DFT results

At the DFT-PBE level, orthorhombic ZrO2 (space group Pca21) shows a unit cell volume of 140.5 Å³ and a number of formula units Z of 4.
At the optB86b-vdW level, orthorhombic Co2TaB2 (space group Fmmm) shows a unit-cell volume (20 atoms) of 190.9 Å³.
According to HSEsol, monoclinic BiSbBr2 (space group C2/m) has a cell volume (16 atoms) of 542.4 Å³.
At the MS-B86bl level, rock-salt InN (space group Fm-3m) shows a unit cell volume (Z = 4) of 102.9 Å³ and a volume per atom of 12.87 Å³.
At the revPBE level, Sr2HfTiO6 (space group P4/mmm) shows a volume of the unit cell (10 atoms) of 134.9 Å³.
According to r2SCAN+D3(BJ), trigonal Mo2HfS8 (space group P-3m1) has a unit cell volume of 275.3 Å³ and a number of atoms in the cell of 11.
According to DFT-PBE, monoclinic Al2GaBN4 (space group Pm) has a volume of the unit cell (Z = 1) of 77.35 Å³.
At the DFT-HSE06 level, orthorhombic VFeMgO4 (space group Imma) shows a conventional cell volume (28 atoms) of 295.7 Å³.